Simulation summary

Calculations on TbNiGe2 (space group Cmcm) with r²SCAN yield an electric field gradient V_zz at Ni of -0.98 ×10²¹ V/m², a nickel electric field gradient (EFG) asymmetry parameter of 0.26, an absolute value of the nuclear quadrupole coupling constant of nickel of 3.84 MHz and a highest Ni NQR frequency of 1.94 MHz.
Calculations on In_Si in CuInSiS4 (space group I-4, No. 82) with r2SCAN with HSE06 band edges (remark: further charges may be stable) yield an unpaired electron number in the q = 0 state of 1 and an unpaired electron number in the q = -1 state of 0.00.
Calculations on La2Pd4Ge3Sb (space group P-4m2, No. 115) with r²SCAN yield a mean net atomic charge of La from Bader analysis of 1.62 e, a mean net atomic charge of Pd from Bader analysis of -0.74 e, a mean net atomic charge of Ge from Bader analysis of -0.10 e and a mean net atomic charge of Sb from Bader analysis of 0.01 e.
Calculations on a (100) slab of Sc2Pd2Ga (space group Immm, No. 71) (d_slab = 6.4 Å) with AM05 (remark: doubtful: it includes the strain energy of another functional's geometry) yield a specific surface energy of 1.62 J/m2.
Calculations on scandium phosphate (100) deposited on copper indium diselenide (101) with r2SCAN+rVV10 yield a work of separation of 0.287 J/m2, a shortest distance across the interface of 2.30 Å and a potential step due to the interface dipole of 0.0140 eV.
Calculations on Fr2MoCuI6 (space group Fm-3m, No. 225) (at a pressure of 1.5 GPa) with PBEsol+SOC (remark: not the ground state) yield a net magnetization of 0.30 Bohr magnetons per atom.
With r2SCAN+rVV10, we obtain for Fm-3m Al(111) on Pnna SnWO4(010) (remark: this method failed a lab check: work of separation) a work of separation of 0.369 J/m2.
Calculations on CsK2Hg2Br7 (space group I4/mmm, No. 139) with r2SCAN+rVV10 yield an atomic volume of 34.7 Å³ per atom.
With r²SCAN, we obtain for Ca2Au7Zn (space group P-4m2) an E_form of -0.49 eV per atom.
With r²SCAN, we obtain for half-Heusler MnCoSb a site magnetic moment (max.) of 3.68 μ_B, a saturation magnetisation μ_0M_s of 0.73 T, an abs(P(E_F)) of 68 % and a magnetic energy difference ΔE = E_other − E_FM (lowest-energy other order) of 9 meV per magnetic atom. Experimentally, it has a saturation moment per atom of 1.33 μB (C1b).
Calculations on Ba2WO3F4 (space group Cc, No. 9) with r²SCAN yield a square root of the per-axis mean-square displacement (MSD) of Ba at 298 K of 0.097 Å, a square root of the per-axis mean-square displacement (MSD) of W at 298 K of 0.077 Å, a square root of the per-axis mean-square displacement (MSD) of O at 298 K of 0.110 Å and a square root of the per-axis mean-square displacement (MSD) of F at 298 K of 0.123 Å.
With r²SCAN, we obtain for BaAl2Si2O8 (space group P-3) a Raman shift of the strongest line of 102 1/cm, an integrated intensity of the strongest Raman line as a percentage of the total of 40, a Raman efficiency of the strongest peak of 29 ×10⁻⁹ per cm per sr, a Raman scattering efficiency integrated over the whole spectrum of 73 ×10⁻⁹ per cm per sr and an average electronic dielectric constant of 2.49.
With r²SCAN, we obtain for HfWC2 (space group P63/mmc, No. 194) an E_form of -0.61 eV per atom.
With GGA-PBEsol, we obtain for Zr2MnZn (space group P4/mmm, No. 123) (at a pressure of 7.5 GPa) an atomic volume of 15.8 Å³ per atom.
With r²SCAN, we obtain for monoclinic YAM (at T = 600 K) a frequency below which phonons contribute 50% of κ_L of 48 1/cm and a frequency below which phonons contribute 90% of κ_L of 312 1/cm.
With r²SCAN, we obtain for Cs2PtH4 (space group P42/mnm, No. 136) an a of 6.198 Å and a length of lattice vector c of 8.769 Å.
Calculations on Ca3Ni6PtC2 (space group R-3m, No. 166) with r²SCAN yield a 3d-projected local density of states at the Fermi level per eV per calcium atom of 0.090, a 3d-projected local density of states at the Fermi level per eV per nickel atom of 0.34, a 5d-projected local density of states at the Fermi level per eV per platinum atom of 0.10 and a 2p-projected local density of states at the Fermi level per eV per carbon atom of 0.23.
With r²SCAN, we obtain for MgAs2O6 (space group P63/mcm, No. 193) (at T = 300 K) a phonon frequency below which 50% of the heat is carried for a grain size of 100 nm of 128 1/cm and a phonon frequency below which 90% of the heat is carried for a grain size of 100 nm of 379 1/cm.
With r²SCAN, we obtain for Nd3InS6 (space group Pnnm, No. 58) a static relative permittivity of 23.1.
With HSE06+SOC, we obtain for Ca4Sb2Te (space group I-42d, No. 122) a 900 K conductivity-to-relaxation-time ratio (undoped) of 0.00038 ×10¹⁸ per Ω m s.
With r²SCAN, we obtain for CaHf3N4 (space group Cmmm, No. 65) a net magnetization of 0.00 Bohr magnetons per atom.
With r²SCAN, we obtain for the dilute limit of Fe doping in trigonal V6C5 an enthalpy of dissolution per Fe atom of 1.13 eV, an enthalpy of solution of Fe at saturation of 1.13 eV and a Fe solute misfit volume ΔV of 0.0 Å3.
Calculations on a (011) slab of CaLaMnC2 (space group Pnma, No. 62) with r²SCAN yield a workfunction of 2.37 eV.
Calculations on v_In in MgZrIrIn (space group F-43m, No. 216) (in the growth environment that most promotes this defect) with r2SCAN with HSE06 band edges yield a formation energy at the VBM for charge state 0 of 1.93 eV, a formation energy at the VBM for charge state -1 of 1.94 eV, a formation energy at the VBM for charge state -2 of 1.97 eV and a formation energy at the VBM for charge state -3 of 2.04 eV.
Calculations on MgCuIn (space group Pnma, No. 62) with r²SCAN yield an absorption cross section per unit volume of a small sphere in water from 400 to 700 nm of 18 μm²/μm³ and an absorption cross section per unit volume of a small sphere in water from 700 to 1350 nm of 2.9 μm²/μm³.
With GGA-PBEsol, we obtain for Ni_Si in zinc blende SiGe (space group F-43m, No. 216) (substituted fraction x = 1/27) (remark: doubtful) a net μ_spin per cell of 0.232 μ_B and a highest spin moment of any atom of 0.056 μ_B.
Calculations on Sr5Al (space group P4/mmm, No. 123) with r²SCAN yield a net magnetization of 0.00 Bohr magnetons per atom.
With r²SCAN, we obtain for Cs2Sr(CO3)2 (space group R-3m, No. 166) a basal-plane hole effective mass of 3.1 mₑ.
Calculations on bismuth tellurochloride (space group P63mc, No. 186) with r2SCAN+rVV10 and r2SCAN yield a maximum longitudinal piezoelectric modulus e of 0.32 C/m², an effective d_33 along the optimum direction of 9.1 pC/N, a largest piezoelectric shear constant d of 14.4 pC/N, a magnitude of the piezoelectric charge constant under hydrostatic pressure of 13.5 pC/N, a maximum longitudinal g coefficient of 117 mV m/N and a largest squared thickness coupling factor of 4.5 %.
With r2SCAN+SOC, we obtain for valence-band holes in Ba3HfSn2O9 (space group P-3m1, No. 164) a S at carrier concentration 1e+18 cm⁻³ and T = 300 K of 738 uV/K, a S at carrier concentration 1e+19 cm⁻³ and T = 300 K of 540 uV/K, a S at carrier concentration 1e+20 cm⁻³ and T = 300 K of 343 uV/K and a S at carrier concentration 1e+21 cm⁻³ and T = 300 K of 156 uV/K.
Calculations on LaAgHg (space group P-6m2, No. 187) with r²SCAN yield a D(E_F) of 0.48 per eV per atom.
With r²SCAN, we obtain for Sc4Mg3Au (space group P4/mmm, No. 123) an absorption cross section per unit volume of a small sphere in water from 400 to 700 nm of 25 μm²/μm³ and an absorption cross section per unit volume of a small sphere in water from 700 to 1350 nm of 7.5 μm²/μm³.